Simulation summary

EAM (force field) predicts that Zr4Ta4CuAu3 (I4mm) (remark: doubtful: it relaxed to a cell whose proportions differ from the given one's by over 8%) has a unit cell volume of 463.1 Å³ and a number of atoms in the cell of 24. MEAM (force field) gives PtNi2 (Cmmm) a unit cell volume of 147.8 Å³ and a number of atoms in the cell of 12. vdW-DF3-opt2 gives WCl6 (R-3) a unit cell volume (hexagonal axes, 21 atoms) of 518.5 Å³. r²SCAN+SOC gives Sr4Zn3Ga (Pmm2) a unit cell volume of 249.3 Å³ and a number of formula units Z of 1. DFT (PBEsol) gives Ga2AlAsSb2 (P3m1) a unit cell volume of 160.9 Å³, a number of formula units Z of 1 and a volume per atom of 26.82 Å³. PET-MAD-S 1.6 (machine-learned potential) gives Ti3InN4 (Pm-3m) a unit cell volume of 82.88 Å³, a number of atoms in the cell of 8 and a volume per atom of 10.36 Å³. DFT (r2SCAN) gives ScPd7P2 (I4/mmm) a unit cell volume (Z = 2) of 307.4 Å³. DFT (PBEsol) predicts that PtS (P42/mmc) has a unit cell volume of 73.15 Å³ and a number of atoms in the cell of 4. vdW-DF2 predicts that CuFeCoSn2 (Pmma) has a unit cell volume of 173.0 Å³ and a number of formula units Z of 2. DFT (r2SCAN) predicts that NaCuCrSe3 (P21/m) has a unit cell volume (Z = 2) of 249.8 Å³ and a volume per atom of 20.82 Å³. r²SCAN+rVV10 predicts that MnTe2 (R-3m) has a unit cell volume (hexagonal axes) of 260.6 Å³, a number of formula units Z of 3 and a volume per atom of 28.95 Å³. DFT (r2SCAN) gives VRh2 (Pnma) a unit cell volume (Z = 4) of 163.3 Å³. r²SCAN+U predicts that AgPdVO4 (Fdd2) has a unit cell volume (Z = 8) of 720.7 Å³. DFT (PBEsol) predicts that InAu2Bi (P-6m2) has a unit cell volume of 94.25 Å³ and a number of formula units Z of 1. DFT (r2SCAN) gives CdMn31N32 (I4/mmm) a unit cell volume of 1192 Å³ and a number of formula units Z of 2. DFT-LDA predicts that SbBN2 (P-6m2) has a unit cell volume of 48.26 Å³, a number of atoms in the cell of 4 and a volume per atom of 12.06 Å³. PET-OMat-S (machine-learned potential) predicts that Hg5SeTe4 (Imm2) has a unit cell volume of 713.4 Å³, a number of formula units Z of 2 and a volume per atom of 35.67 Å³. r²SCAN+rVV10 predicts that Cs6RaBr8 (R-3) has a unit cell volume (hexagonal axes) of 2033 Å³ and a number of formula units Z of 3. hybrid DFT (HSE06) gives CaTiN2 (I41/amd) a unit cell volume of 185.4 Å³ and a number of atoms in the cell of 16. DFT (r2SCAN) gives KLiBeF4 (P63) a unit cell volume (14 atoms) of 187.5 Å³. r²SCAN+SOC predicts that Hf2CuC (P63/mmc) has a unit cell volume of 122.3 Å³ and a number of formula units Z of 2. DFT (PBE) gives TiMoN (Imma) a unit cell volume of 145.7 Å³ and a number of formula units Z of 4. DFT (r2SCAN) predicts that NiCu2Al (P4/mmm) has a unit cell volume of 46.49 Å³ and a number of atoms in the cell of 4. DFT (r2SCAN) gives wurtzite LiF a unit cell volume of 39.36 Å³ and a number of formula units Z of 2.